Simulation summary

formula	space group	case	functional	remark	result
Zn3Cs2S4	Ibam	holes in the valence band	HSE06 + SOC	-	Seebeck coefficient at 300 K (doping 1e+18 per cm³) 604 μV/K; Seebeck coefficient at 300 K (doping 1e+19 per cm³) 407 μV/K; Seebeck coefficient at 300 K (doping 1e+20 per cm³) 223 μV/K; Seebeck coefficient at 300 K (doping 1e+21 per cm³) 94 μV/K
Ta6Sr3Si4O26	P-62m	electron carriers	r2SCAN + SOC	-	Seebeck coefficient at 300 K (doping 1e+18 per cm³) -639 μV/K; Seebeck coefficient at 300 K (doping 1e+19 per cm³) -441 μV/K; Seebeck coefficient at 300 K (doping 1e+20 per cm³) -242 μV/K; Seebeck coefficient at 300 K (doping 1e+21 per cm³) -40 μV/K
Ba3V2O8	R-3m	electrons	r2SCAN + SOC	-	Seebeck coefficient at 300 K (doping 1e+18 per cm³) -694 μV/K; Seebeck coefficient at 300 K (doping 1e+19 per cm³) -496 μV/K; Seebeck coefficient at 300 K (doping 1e+20 per cm³) -300 μV/K; Seebeck coefficient at 300 K (doping 1e+21 per cm³) -119 μV/K
SnGe3O8	Immm	electron carriers	r2SCAN + SOC	-	Seebeck coefficient at 300 K (doping 1e+18 per cm³) -314 μV/K; Seebeck coefficient at 300 K (doping 1e+19 per cm³) -136 μV/K; Seebeck coefficient at 300 K (doping 1e+20 per cm³) -36 μV/K
BiSrO3	P21/c	electron carriers	r2SCAN + SOC	The undoped crystal's own electrons and holes change the coefficient by 10 μV/K or more up to 10¹⁸ per cm³ at 600 K and up to 10¹⁹ at 900 K, and the second set's often at heavier doping and lower temperature too. Those values hang on the gap, and on giving electrons and holes the same relaxation time. r2SCAN usually makes a gap too narrow. HSE06 gives these bands a gap of 1.06 eV	Seebeck coefficient at 300 K (doping 1e+18 per cm³) -381 μV/K; Seebeck coefficient at 300 K (doping 1e+19 per cm³) -194 μV/K; Seebeck coefficient at 300 K (doping 1e+20 per cm³) -80 μV/K; Seebeck coefficient at 300 K (doping 1e+21 per cm³) -36 μV/K
Cu2Ga2Te3S	C2	electrons	r2SCAN + SOC	The undoped crystal's own electrons and holes change the coefficient by 10 μV/K or more up to 10¹⁸ per cm³ at 900 K, and the second set's often at heavier doping and lower temperature too. Those values hang on the gap, and on giving electrons and holes the same relaxation time. r2SCAN usually makes a gap too narrow. HSE06 gives these bands a gap of 1.36 eV	Seebeck coefficient at 300 K (doping 1e+18 per cm³) -241 μV/K; Seebeck coefficient at 300 K (doping 1e+19 per cm³) -130 μV/K; Seebeck coefficient at 300 K (doping 1e+20 per cm³) -69 μV/K
Sc5YN6	C2/m	holes in the valence band	r2SCAN + SOC	The undoped crystal's own electrons and holes change the coefficient by 10 μV/K or more up to 10¹⁹ per cm³ at 600 K and up to 10²⁰ at 900 K, and the second set's often at heavier doping and lower temperature too. Those values, of which some even have their sign reversed, hang on the gap, and on giving electrons and holes the same relaxation time. r2SCAN usually makes a gap too narrow. HSE06 gives these bands a gap of 0.94 eV	Seebeck coefficient at 300 K (doping 1e+18 per cm³) 491 μV/K; Seebeck coefficient at 300 K (doping 1e+19 per cm³) 299 μV/K; Seebeck coefficient at 300 K (doping 1e+20 per cm³) 131 μV/K; Seebeck coefficient at 300 K (doping 1e+21 per cm³) 35 μV/K
SrP2	P21/c	holes in the valence band	HSE06 + SOC	-	Seebeck coefficient at 300 K (doping 1e+18 per cm³) 528 μV/K; Seebeck coefficient at 300 K (doping 1e+19 per cm³) 330 μV/K; Seebeck coefficient at 300 K (doping 1e+20 per cm³) 142 μV/K; Seebeck coefficient at 300 K (doping 1e+21 per cm³) 41 μV/K
AlCuSeS	I212121	electron carriers	r2SCAN + SOC	-	Seebeck coefficient at 300 K (doping 1e+18 per cm³) -308 μV/K; Seebeck coefficient at 300 K (doping 1e+19 per cm³) -132 μV/K; Seebeck coefficient at 300 K (doping 1e+20 per cm³) -55 μV/K
MgSrBaAsP	Cmc21	electron carriers	HSE06 + SOC	-	Seebeck coefficient at 300 K (doping 1e+18 per cm³) -396 μV/K; Seebeck coefficient at 300 K (doping 1e+19 per cm³) -207 μV/K; Seebeck coefficient at 300 K (doping 1e+20 per cm³) -66 μV/K
Sb2TeS2	R-3m	electrons	r2SCAN + SOC	The undoped crystal's own electrons and holes change the coefficient by 10 μV/K or more up to 10¹⁹ per cm³ at 900 K, and the second set's often at heavier doping and lower temperature too. Those values hang on the gap, and on giving electrons and holes the same relaxation time. r2SCAN usually makes a gap too narrow. HSE06 gives these bands a gap of 1.08 eV	Seebeck coefficient at 300 K (doping 1e+18 per cm³) -473 μV/K; Seebeck coefficient at 300 K (doping 1e+19 per cm³) -280 μV/K; Seebeck coefficient at 300 K (doping 1e+20 per cm³) -117 μV/K; Seebeck coefficient at 300 K (doping 1e+21 per cm³) -51 μV/K
Rb2PtC2	P-3m1	electrons	r2SCAN + SOC	The undoped crystal's own electrons and holes change the coefficient by 10 μV/K or more up to 10¹⁹ per cm³ at 900 K, and the second set's often at heavier doping and lower temperature too. Those values hang on the gap, and on giving electrons and holes the same relaxation time. r2SCAN usually makes a gap too narrow. HSE06 gives these bands a gap of 1.49 eV	Seebeck coefficient at 300 K (doping 1e+18 per cm³) -494 μV/K; Seebeck coefficient at 300 K (doping 1e+19 per cm³) -298 μV/K; Seebeck coefficient at 300 K (doping 1e+20 per cm³) -126 μV/K; Seebeck coefficient at 300 K (doping 1e+21 per cm³) -36 μV/K
TiTl2O3	Pnma	electron carriers	HSE06 + SOC	-	Seebeck coefficient at 300 K (doping 1e+18 per cm³) -389 μV/K; Seebeck coefficient at 300 K (doping 1e+19 per cm³) -200 μV/K; Seebeck coefficient at 300 K (doping 1e+20 per cm³) -70 μV/K; Seebeck coefficient at 300 K (doping 1e+21 per cm³) -32 μV/K
Cu2InAlTe4	I-42m	holes	r2SCAN + SOC	The undoped crystal's own electrons and holes change the coefficient by 10 μV/K or more up to 10¹⁸ per cm³ at 600 K and up to 10¹⁹ at 900 K, and the second set's often at heavier doping and lower temperature too. Those values, of which some even have their sign reversed, hang on the gap, and on giving electrons and holes the same relaxation time. r2SCAN usually makes a gap too narrow. HSE06 gives these bands a gap of 1.00 eV	Seebeck coefficient at 300 K (doping 1e+18 per cm³) 452 μV/K; Seebeck coefficient at 300 K (doping 1e+19 per cm³) 260 μV/K; Seebeck coefficient at 300 K (doping 1e+20 per cm³) 101 μV/K; Seebeck coefficient at 300 K (doping 1e+21 per cm³) 37 μV/K
CaBa4F10	I4/m	holes in the valence band	HSE06 + SOC	The holes are so heavy that they may hop rather than move in bands, which the calculation assumes	Seebeck coefficient at 300 K (doping 1e+18 per cm³) 816 μV/K; Seebeck coefficient at 300 K (doping 1e+19 per cm³) 618 μV/K; Seebeck coefficient at 300 K (doping 1e+20 per cm³) 419 μV/K; Seebeck coefficient at 300 K (doping 1e+21 per cm³) 220 μV/K
perovskite barium zirconium sulfide	-	holes in the valence band	HSE06 + SOC	-	Seebeck coefficient at 300 K (doping 1e+18 per cm³) 558 μV/K; Seebeck coefficient at 300 K (doping 1e+19 per cm³) 370 μV/K; Seebeck coefficient at 300 K (doping 1e+20 per cm³) 226 μV/K; Seebeck coefficient at 300 K (doping 1e+21 per cm³) 104 μV/K
K2Al2O3F2	C2/m	electrons	r2SCAN + SOC	-	Seebeck coefficient at 300 K (doping 1e+18 per cm³) -405 μV/K; Seebeck coefficient at 300 K (doping 1e+19 per cm³) -214 μV/K; Seebeck coefficient at 300 K (doping 1e+20 per cm³) -68 μV/K
STO (SrTiO3)	R-3c	holes in the valence band	HSE06 + SOC	-	Seebeck coefficient at 300 K (doping 1e+18 per cm³) 741 μV/K; Seebeck coefficient at 300 K (doping 1e+19 per cm³) 543 μV/K; Seebeck coefficient at 300 K (doping 1e+20 per cm³) 346 μV/K; Seebeck coefficient at 300 K (doping 1e+21 per cm³) 159 μV/K
Pd2Ni2Ti2ZrAs4	Pm	holes in the valence band	HSE06 + SOC	-	Seebeck coefficient at 300 K (doping 1e+18 per cm³) -3 μV/K; Seebeck coefficient at 300 K (doping 1e+19 per cm³) -2 μV/K; Seebeck coefficient at 300 K (doping 1e+20 per cm³) 7 μV/K; Seebeck coefficient at 300 K (doping 1e+21 per cm³) 35 μV/K
ZnHgTe2	Cm	holes in the valence band	r2SCAN + SOC	The undoped crystal's own electrons and holes change the coefficient by 10 μV/K or more up to 10¹⁸ per cm³ at 600 K and up to 10¹⁹ at 900 K, and the second set's often at heavier doping and lower temperature too. Those values, of which some even have their sign reversed, hang on the gap, and on giving electrons and holes the same relaxation time. r2SCAN usually makes a gap too narrow. HSE06 gives these bands a gap of 0.72 eV	Seebeck coefficient at 300 K (doping 1e+18 per cm³) 386 μV/K; Seebeck coefficient at 300 K (doping 1e+19 per cm³) 215 μV/K; Seebeck coefficient at 300 K (doping 1e+20 per cm³) 93 μV/K; Seebeck coefficient at 300 K (doping 1e+21 per cm³) 28 μV/K
Pt2KS3	R-3m	holes in the valence band	r2SCAN + SOC	The undoped crystal's own electrons and holes change the coefficient by 10 μV/K or more up to 10¹⁸ per cm³ at 900 K, and the second set's often at heavier doping and lower temperature too. Those values hang on the gap, and on giving electrons and holes the same relaxation time. r2SCAN usually makes a gap too narrow. HSE06 gives these bands a gap of 2.03 eV	Seebeck coefficient at 300 K (doping 1e+18 per cm³) 687 μV/K; Seebeck coefficient at 300 K (doping 1e+19 per cm³) 489 μV/K; Seebeck coefficient at 300 K (doping 1e+20 per cm³) 291 μV/K; Seebeck coefficient at 300 K (doping 1e+21 per cm³) 95 μV/K
Ge2SeS	R3m	electron carriers	HSE06 + SOC	-	Seebeck coefficient at 300 K (doping 1e+18 per cm³) -512 μV/K; Seebeck coefficient at 300 K (doping 1e+19 per cm³) -317 μV/K; Seebeck coefficient at 300 K (doping 1e+20 per cm³) -144 μV/K; Seebeck coefficient at 300 K (doping 1e+21 per cm³) -36 μV/K
CuN2H6Br	C2/c	electron carriers	HSE06 + SOC	-	Seebeck coefficient at 300 K (doping 1e+18 per cm³) -404 μV/K; Seebeck coefficient at 300 K (doping 1e+19 per cm³) -214 μV/K; Seebeck coefficient at 300 K (doping 1e+20 per cm³) -68 μV/K
PrLiGe	P-62m	holes in the valence band	HSE06	-	Seebeck coefficient at 300 K (doping 1e+20 per cm³) 67 μV/K; Seebeck coefficient at 300 K (doping 1e+21 per cm³) 63 μV/K
BiMg2O2(PO4)	Cmcm	electrons	HSE06 + SOC	-	Seebeck coefficient at 300 K (doping 1e+18 per cm³) -604 μV/K; Seebeck coefficient at 300 K (doping 1e+19 per cm³) -406 μV/K; Seebeck coefficient at 300 K (doping 1e+20 per cm³) -210 μV/K; Seebeck coefficient at 300 K (doping 1e+21 per cm³) -47 μV/K
Hf2Y2O5S2	I4/mmm	electron carriers	r2SCAN + SOC	-	Seebeck coefficient at 300 K (doping 1e+18 per cm³) -477 μV/K; Seebeck coefficient at 300 K (doping 1e+19 per cm³) -280 μV/K; Seebeck coefficient at 300 K (doping 1e+20 per cm³) -93 μV/K; Seebeck coefficient at 300 K (doping 1e+21 per cm³) -33 μV/K
2H-MoSe2	P63/mmc	electrons	r2SCAN + SOC	The undoped crystal's own electrons and holes change the coefficient by 10 μV/K or more up to 10¹⁸ per cm³ at 900 K, and the second set's often at heavier doping and lower temperature too. Those values hang on the gap, and on giving electrons and holes the same relaxation time. r2SCAN usually makes a gap too narrow. HSE06 gives these bands a gap of 1.46 eV	Seebeck coefficient at 300 K (doping 1e+18 per cm³) -628 μV/K; Seebeck coefficient at 300 K (doping 1e+19 per cm³) -431 μV/K; Seebeck coefficient at 300 K (doping 1e+20 per cm³) -245 μV/K; Seebeck coefficient at 300 K (doping 1e+21 per cm³) -100 μV/K
Pb8InRb5	R-3m	holes in the valence band	r2SCAN + SOC	The undoped crystal's own electrons and holes change the coefficient by 10 μV/K or more up to 10¹⁹ per cm³ at 600 K and up to 10²⁰ at 900 K, and the second set's often at heavier doping and lower temperature too. Those values hang on the gap, and on giving electrons and holes the same relaxation time. r2SCAN usually makes a gap too narrow. HSE06 gives these bands a gap of 0.50 eV	Seebeck coefficient at 300 K (doping 1e+18 per cm³) 557 μV/K; Seebeck coefficient at 300 K (doping 1e+19 per cm³) 361 μV/K; Seebeck coefficient at 300 K (doping 1e+20 per cm³) 176 μV/K; Seebeck coefficient at 300 K (doping 1e+21 per cm³) 35 μV/K
ZnCu2Sr2O2Se2	I4/mmm	electron carriers	HSE06 + SOC	-	Seebeck coefficient at 300 K (doping 1e+18 per cm³) -284 μV/K; Seebeck coefficient at 300 K (doping 1e+19 per cm³) -114 μV/K; Seebeck coefficient at 300 K (doping 1e+20 per cm³) -30 μV/K
Ag3O	P-31m	holes in the valence band	HSE06 + SOC	-	Seebeck coefficient at 300 K (doping 1e+18 per cm³) -111 μV/K; Seebeck coefficient at 300 K (doping 1e+19 per cm³) -79 μV/K; Seebeck coefficient at 300 K (doping 1e+20 per cm³) 131 μV/K; Seebeck coefficient at 300 K (doping 1e+21 per cm³) 53 μV/K
PdCs2I2Br4	I4/mmm	electron carriers	r2SCAN + SOC	The undoped crystal's own electrons and holes change the coefficient by 10 μV/K or more up to 10¹⁸ per cm³ at 600 K and up to 10¹⁹ at 900 K, and the second set's often at heavier doping and lower temperature too. Those values hang on the gap, and on giving electrons and holes the same relaxation time. r2SCAN usually makes a gap too narrow. HSE06 gives these bands a gap of 1.02 eV	Seebeck coefficient at 300 K (doping 1e+18 per cm³) -424 μV/K; Seebeck coefficient at 300 K (doping 1e+19 per cm³) -235 μV/K; Seebeck coefficient at 300 K (doping 1e+20 per cm³) -99 μV/K; Seebeck coefficient at 300 K (doping 1e+21 per cm³) -24 μV/K
ZnMgS2	R3m	electron carriers	r2SCAN + SOC	-	Seebeck coefficient at 300 K (doping 1e+18 per cm³) -304 μV/K; Seebeck coefficient at 300 K (doping 1e+19 per cm³) -129 μV/K; Seebeck coefficient at 300 K (doping 1e+20 per cm³) -34 μV/K